Task: estimate the r²SCAN result for X2-Sc2SiO5 (C2/c).
Answer: energy of formation -3.6 eV per atom

Task: estimate the rev-vdW-DF2 result for BaV₆O₁₁ (P6₃/mmc).
Answer: energy of formation -2.6 eV per atom

Task: estimate the BLYP result for trirutile-type magnesium tantalate.
Answer: energy of formation -3.0 eV per atom

Task: estimate the r2SCAN+rVV10 result for FrPbBiCl₆ (P312).
Answer: energy of formation -1.5 eV per atom

Q: What does r2SCAN+D4 give for Cu₃O (P3̄1m) (remark: doubtful: it includes the strain energy of another functional's geometry)?
A: The energy of formation is -0.3 eV per atom.

Task: estimate the r2SCAN+rVV10 result for Sr3Zn4Ge4 (Immm).
Answer: energy of formation -0.5 eV per atom

Task: estimate the r2SCAN+rVV10 result for C11H20AuClN4O (P-1).
Answer: energy of formation -0.2 eV per atom

Task: estimate the vdW-DF-cx result for TlY₂Te₄ (R3̄m).
Answer: energy of formation -1.0 eV per atom

Q: What does r2SCAN+U give for ilmenite-type NiMnO3 (R-3)?
A: The energy of formation is -1.7 eV per atom.

Task: estimate the r²SCAN result for Sr2IrPtN (P4/mmm).
Answer: energy of formation -0.7 eV per atom

Task: estimate the OFR2 result for Ta₂Co₅NiAl₄ (I4/mmm).
Answer: energy of formation -0.5 eV per atom

Q: What does r2SCAN+rVV10 give for Ac₄AlTe₃ (Pm3̄m)?
A: The energy of formation is -1.4 eV per atom.

Task: estimate the r2SCAN+U result for Bi₂MnInO₆ (P1).
Answer: energy of formation -1.6 eV per atom

Q: What does r²SCAN give for Ca₃Pd₆Bi₅ (Immm)?
A: The energy of formation is -0.6 eV per atom.

Q: What does rev-vdW-DF2 give for W2HfVS8 (Pmm2) (1 + 1 superlattice)?
A: The energy of formation is -1.0 eV per atom.

Task: estimate the r2SCAN+U+rVV10 result for Ca₅MnBr₁₂ (C2/m).
Answer: energy of formation -2.1 eV per atom